{"formula": "Ac2GeBr", "sg": "R-3m, No. 166", "xc": "r²SCAN+rVV10", "volume of the conventional unit cell (hexagonal axes) [Å³]": 406.7, "number of formula units Z": 3, "volume per atom [Å³]": 33.89}
{"formula": "cubic diantimony trioxide", "xc": "rVV10", "volume of the conventional unit cell (Z = 16) [Å³]": 1414}
{"formula": "B1 scandium mononitride", "xc": "LDA", "volume of the conventional unit cell [Å³]": 87.03, "number of atoms in the cell": 8}
{"formula": "niobium metal", "sg": "Fddd, No. 70", "xc": "EAM (force field)", "volume of the conventional unit cell (8 atoms) [Å³]": 146.5}
{"formula": "SrIr2Ge2", "sg": "I4/mmm, No. 139", "xc": "optPBE-vdW", "volume of the conventional unit cell [Å³]": 196.3, "number of atoms in the cell": 10}
{"formula": "AlB2N2P", "sg": "P3m1, No. 156", "xc": "MACE-MPA-0 (machine-learned potential)", "volume of the conventional unit cell (6 atoms) [Å³]": 56.39, "volume per atom [Å³]": 9.399}
{"formula": "chalcopyrite zinc tin diarsenide", "xc": "AM05", "volume of the conventional unit cell (16 atoms) [Å³]": 402.7}
{"formula": "SrPtZn2", "sg": "R-3m, No. 166", "xc": "r2SCAN", "volume of the conventional unit cell (hexagonal axes) [Å³]": 722.5, "number of atoms in the cell": 36}
{"formula": "Al2PAs", "sg": "R3m, No. 160", "xc": "PBE", "volume of the conventional unit cell (hexagonal axes, 12 atoms) [Å³]": 266.6, "volume per atom [Å³]": 22.22}
{"formula": "TiN2O2F6", "sg": "P-3m1, No. 164", "xc": "r²SCAN+rVV10", "volume of the conventional unit cell [Å³]": 140.2, "number of formula units Z": 1}
{"formula": "La4LuSc2AlO12", "sg": "P-1, No. 2", "xc": "r2SCAN", "volume of the conventional unit cell (Z = 1) [Å³]": 261.4}
{"formula": "Sr3NiO4", "sg": "Pnnm", "xc": "r²SCAN+U", "volume of the conventional unit cell (Z = 4) [Å³]": 474.2}
{"formula": "Ba2NiGe2", "sg": "Pbcm, No. 57", "xc": "r2SCAN", "volume of the conventional unit cell (20 atoms) [Å³]": 596.4}
{"formula": "ScRuC2", "sg": "P4/nmm, No. 129", "xc": "PBEsol", "volume of the conventional unit cell (8 atoms) [Å³]": 91.95}
{"formula": "Sb2Si3O9", "sg": "P6_3/m, No. 176", "xc": "r²SCAN+D4", "volume of the conventional unit cell (Z = 2) [Å³]": 377.4, "volume per atom [Å³]": 13.48}
{"formula": "VCo4Ni3Si4", "sg": "Pm, No. 6", "xc": "PET-OMat-S (machine-learned potential)", "volume of the conventional unit cell (12 atoms) [Å³]": 133.0}
{"formula": "Bi2SSeCl2", "sg": "Cm, No. 8", "xc": "optPBE-vdW", "volume of the conventional unit cell [Å³]": 362.9, "number of atoms in the cell": 12}
{"formula": "Ba2MnO4", "sg": "I4/mmm, No. 139", "xc": "r2SCAN", "volume of the conventional unit cell [Å³]": 204.0, "number of formula units Z": 2}
{"formula": "zinc germanium dinitride", "sg": "P-6m2, No. 187", "xc": "PBEsol", "volume of the conventional unit cell (Z = 1) [Å³]": 44.28}
{"formula": "Sr2PtH4", "sg": "I4/mmm, No. 139", "xc": "LAK", "volume of the conventional unit cell (Z = 2) [Å³]": 214.6, "volume per atom [Å³]": 15.33}
{"formula": "Zn6Se5O", "sg": "Pm, No. 6", "xc": "SOGGA", "volume of the conventional unit cell (12 atoms) [Å³]": 242.4}
{"formula": "CsLaTa2O6", "sg": "Fm-3m", "xc": "r2SCAN", "volume of the conventional unit cell [Å³]": 544.7, "number of formula units Z": 4}
{"formula": "gold monobromide", "sg": "F-43m, No. 216", "xc": "PBEsol", "volume of the conventional unit cell (8 atoms) [Å³]": 230.4}
{"formula": "Pb2SnS2Se", "sg": "P3m1, No. 156", "xc": "HSE06", "volume of the conventional unit cell (6 atoms) [Å³]": 160.9}
{"formula": "Sc2InGaS6", "sg": "R3, No. 146", "xc": "PBE", "volume of the conventional unit cell (hexagonal axes, 30 atoms) [Å³]": 632.4}
{"formula": "WAl", "sg": "Pm-3m, No. 221", "xc": "MS1", "volume of the conventional unit cell (Z = 1) [Å³]": 29.95, "volume per atom [Å³]": 14.98}
{"formula": "SrAlTh2TaO9", "sg": "P2_1, No. 4", "xc": "r2SCAN", "volume of the conventional unit cell [Å³]": 342.2, "number of atoms in the cell": 28}
{"formula": "Mn2CoCuSb2", "sg": "R3m", "xc": "r2SCAN", "volume of the conventional unit cell (hexagonal axes) [Å³]": 314.1, "number of formula units Z": 3}
{"formula": "Re2AlSi2", "sg": "I4/mmm, No. 139", "xc": "r2SCAN", "volume of the conventional unit cell (Z = 2) [Å³]": 133.3, "volume per atom [Å³]": 13.33}
{"formula": "Ti11B24As", "sg": "R-3m, No. 166", "xc": "r2SCAN", "volume of the conventional unit cell (hexagonal axes, Z = 3) [Å³]": 936.4}
{"formula": "RaMgPH", "sg": "P3m1", "xc": "HSEsol", "volume of the conventional unit cell (Z = 1) [Å³]": 87.64, "volume per atom [Å³]": 21.91}
{"formula": "CaPdAlSi2", "sg": "I-4m2", "xc": "HSE06", "volume of the conventional unit cell (Z = 2) [Å³]": 175.6}